Pd3Nb2S8 (space group No. 55); PET-OMat-S (machine-learned potential); cell volume V 561.4 Å³; number of atoms in the cell 26; volume per atom 21.59 Å³
Mn3NiCu2Al6 (space group No. 10); SevenNet-0 (machine-learned potential); cell volume V (Z = 1) 155.1 Å³; volume per atom 12.92 Å³
Y2Mg3In (space group Fmmm); r2SCAN meta-GGA; cell volume V (Z = 8) 1242 Å³
Ni4AgSe8 (space group F-43m); DFT-LDA; cell volume V (52 atoms) 996.0 Å³
CoNiGe2 (space group No. 31); SevenNet-0 (machine-learned potential); cell volume V (8 atoms) 106.8 Å³
CaAuBi2 (space group No. 139); r2SCAN meta-GGA; cell volume V (Z = 4) 430.4 Å³
Ta2TiWN2 (space group No. 11); r2SCAN meta-GGA; cell volume V 149.8 Å³; number of atoms in the cell 12
Mg2UN3 (space group C2/m); r2SCAN meta-GGA; cell volume V (24 atoms) 294.5 Å³
indium monotelluride (InTe) (space group No. 194); DFT-LDA; cell volume V 267.5 Å³; number of atoms in the cell 8; volume per atom 33.43 Å³
SrScF5 (space group No. 15); r2SCAN meta-GGA; cell volume V 478.0 Å³; number of formula units Z 4
Au2AsPO8 (space group No. 5); r2SCAN meta-GGA; cell volume V 352.3 Å³; number of formula units Z 2
Mn8O13F3 (space group No. 1); r2SCAN+U; cell volume V (24 atoms) 235.2 Å³; volume per atom 9.800 Å³
VBSeS3 (space group C2/m); r2SCAN+rVV10; cell volume V 456.5 Å³; number of atoms in the cell 24
LiAsTeO6 (space group No. 149); r2SCAN meta-GGA; cell volume V (9 atoms) 100.6 Å³
vacancy-ordered double perovskite rubidium hexachlorostannate (space group No. 225); MACE-MPA-0 (machine-learned potential); cell volume V 1135 Å³; number of formula units Z 4
TlSn2Br6 (space group No. 12); r2SCAN+rVV10; cell volume V (18 atoms) 639.2 Å³; volume per atom 35.51 Å³
PbSi3CGe3 (space group No. 160); HSE12s+SOC; cell volume V (hexagonal axes) 490.1 Å³; number of formula units Z 3
rocksalt scandium nitride (space group No. 225); r2SCAN+rVV10; cell volume V 90.47 Å³; number of formula units Z 4; volume per atom 11.31 Å³
NbNiP8 (space group No. 163); GGA-PBEsol; cell volume V 296.8 Å³; number of atoms in the cell 20
Mg3La3CoPd2 (space group No. 189); r2SCAN meta-GGA; cell volume V (Z = 1) 210.1 Å³
Au3Sn3Bi (space group No. 148); SevenNet-l3i5 (machine-learned potential) (remark: doubtful: it relaxed to a cell whose proportions differ from the given one's by over 8%); cell volume V (hexagonal axes, 42 atoms) 1155 Å³
DyFe4B (space group No. 191); r2SCAN meta-GGA; cell volume V (12 atoms) 156.4 Å³
Sn3O2 (space group No. 4); r2SCAN+rVV10; cell volume V (40 atoms) 837.2 Å³; volume per atom 20.93 Å³
HoWO4Cl (space group P4/nmm); r2SCAN meta-GGA; cell volume V 283.4 Å³; number of atoms in the cell 14; volume per atom 20.24 Å³
Hf4Zn3In (space group No. 47); r2SCAN meta-GGA; cell volume V 149.4 Å³; number of atoms in the cell 8; volume per atom 18.68 Å³
VCoGe (space group No. 194); DFT-LDA; cell volume V (6 atoms) 70.35 Å³
BiTe2S (space group Cmcm); r2SCAN+rVV10; cell volume V (Z = 4) 447.2 Å³
Pb5Se4Cl2 (space group No. 12); r2SCAN+rVV10; cell volume V 677.2 Å³; number of formula units Z 2
SrGaAlSe4 (space group No. 125); r2SCAN+rVV10; cell volume V (Z = 2) 370.8 Å³
B2AsP (space group Cm); GFN1-xTB (tight binding); cell volume V 200.5 Å³; number of atoms in the cell 16; volume per atom 12.53 Å³
Pt6AgAu3Cu4 (space group No. 1); PET-OMAD-S (machine-learned potential); cell volume V (Z = 1) 203.5 Å³; volume per atom 14.53 Å³
MgZnBe2Se4 (space group No. 82); DFT-LDA; cell volume V 313.6 Å³; number of formula units Z 2